1. LiH in No. 225: PBE unit cell volume (Z = 4) 64.32 Å³, volume per atom 8.040 Å³
2. TlSc3 in No. 221: PBE unit cell volume (Z = 1) 93.40 Å³
3. InZnY2 in No. 225: PBEsol unit cell volume 381.5 Å³, number of formula units Z 4
4. YScO3 in No. 148: r²SCAN unit cell volume (hexagonal axes) 393.1 Å³, number of formula units Z 6, volume per atom 13.10 Å³
5. BiSb in No. 160: r²SCAN unit cell volume (hexagonal axes, 6 atoms) 204.8 Å³
6. TiNaPoTe in No. 166: PBEsol unit cell volume (hexagonal axes) 643.2 Å³, number of atoms in the cell 24, volume per atom 26.80 Å³
7. Fe2TiV3P6O24 in No. 1: r²SCAN+U unit cell volume (Z = 1) 436.0 Å³
8. Ta6O13 in No. 12: SevenNet-0 (machine-learned potential) unit cell volume (38 atoms) 524.7 Å³
9. Nb3CrC2N2 in No. 156: r²SCAN unit cell volume (8 atoms) 83.59 Å³
10. Pb2SSe in No. 123: PBEsol unit cell volume 112.8 Å³, number of formula units Z 1
11. W in Fm-3m: EAM (force field) unit cell volume 70.05 Å³, number of atoms in the cell 4
12. RhNiSc4 in No. 15: r²SCAN unit cell volume (24 atoms) 476.6 Å³
13. Pd3Sc2Y in No. 123: rMS-RPBEl unit cell volume 115.6 Å³, number of atoms in the cell 6
14. NaScO2 in I41/amd: PET-OMat-S (machine-learned potential) unit cell volume (16 atoms) 186.3 Å³
15. Mo2AlW3N6 in No. 8: PET-OMat-S (machine-learned potential) unit cell volume 240.1 Å³, number of formula units Z 2
16. Ti4O7Te in No. 25: MACE-MPA-0 (machine-learned potential) unit cell volume (12 atoms) 169.2 Å³
17. VTaSi2As2 in No. 99: WC unit cell volume 90.31 Å³, number of atoms in the cell 6
18. Ti3V2Si3 in P63/mcm: CHGNet 0.3.0 (machine-learned potential) unit cell volume (Z = 2) 231.3 Å³
19. Mo3W4 in No. 107: PBEsol unit cell volume 222.7 Å³, number of atoms in the cell 14, volume per atom 15.91 Å³
20. Bi2S2BrI in Pmm2: MACE-MPA-0+D3(BJ) (machine-learned potential) (remark: doubtful: it relaxed to a cell whose proportions differ from the given one's by over 8%) unit cell volume 194.3 Å³, number of formula units Z 1
21. Pt3Y2Si5 in No. 72: r²SCAN unit cell volume (Z = 4) 678.8 Å³
22. PdK2P2 in No. 63: r²SCAN+rVV10 unit cell volume 514.0 Å³, number of formula units Z 4, volume per atom 25.70 Å³
23. PdBaTe2 in No. 63: r²SCAN unit cell volume 551.7 Å³, number of atoms in the cell 16, volume per atom 34.48 Å³
24. TiZrN2 in No. 164: r²SCAN unit cell volume 129.3 Å³, number of formula units Z 3
25. LiNaCl2 in No. 227: r²SCAN+rVV10 unit cell volume (64 atoms) 1212 Å³
26. Ca2MnCuSi2 in P-4m2: r²SCAN unit cell volume (Z = 1) 120.1 Å³
27. ZnGeN2 in No. 160: PET-OMAD-S (machine-learned potential) unit cell volume (hexagonal axes) 138.0 Å³, number of atoms in the cell 12
28. pyrochlore AgTaO3: LDA unit cell volume 1090 Å³, number of formula units Z 16, volume per atom 13.63 Å³
29. Sn3CuIn2 in No. 194: MACE-MPA-0 (machine-learned potential) unit cell volume (Z = 2) 315.6 Å³
30. In4P2AsSb in No. 156: r²SCAN unit cell volume 229.3 Å³, number of formula units Z 1
31. Ga4PN3 in P-43m: PBEsol unit cell volume 106.6 Å³, number of atoms in the cell 8
32. Tl4Se5Te in No. 87: PET-OMat-S (machine-learned potential) unit cell volume (20 atoms) 577.9 Å³